Calculated properties

MgCdHgS3 (P3m1) by PBE0@PBE → calculated lowest direct bandgap 2.415 eV